First-principles data

Task: estimate the GGA-PBEsol result for MoP (P-6m2, hexagonal) (+0.75% [1-100] uniaxial strain).
Answer: average transverse strain -0.183 %